Simulation summary

crystal, symmetry, functional, result
NiAs-type BaO, -, HSEsol, cell volume V (Z = 2) 81.36 Å³; volume per atom 20.34 Å³
InPtRh2Sc4, "R-3m, rhombohedral", DFT-r2SCAN, "cell volume V (hexagonal axes, Z = 3) 438.0 Å³; volume per atom 18.25 Å³"
Sn2PtCaSi, "I4mm, tetragonal", PET-OMat-S (machine-learned potential), cell volume V 232.0 Å³; number of formula units Z 2; volume per atom 23.20 Å³
Ta3Co2Cu3, P-62m, EAM (force field), cell volume V (Z = 1) 113.4 Å³
TiCdCu2S2Se2, "Fmm2, orthorhombic", r2SCAN+rVV10, cell volume V 682.1 Å³; number of formula units Z 4
CrAlWN3, "R32, rhombohedral", DFT-PBEsol, "cell volume V (hexagonal axes, 36 atoms) 321.2 Å³; volume per atom 8.923 Å³"
Ga3In2NAs4, "R3m, rhombohedral", DFT-PBEsol, cell volume V (hexagonal axes) 665.4 Å³; number of atoms in the cell 30
Rb3MnH5, I4/mcm, DFT-r2SCAN, cell volume V (Z = 4) 753.8 Å³
WMo4Ta, "Amm2, orthorhombic", PET-OMat-S (machine-learned potential), cell volume V (Z = 2) 194.4 Å³
WRu3, I4/mmm, DFT-PBEsol, cell volume V (8 atoms) 111.5 Å³; volume per atom 13.93 Å³
Ge2H4O2SSe, Pc, rVV10, cell volume V 296.0 Å³; number of formula units Z 2; volume per atom 14.80 Å³
AgIn, P21/m, DFT-HSE06, cell volume V (Z = 2) 84.98 Å³; volume per atom 21.25 Å³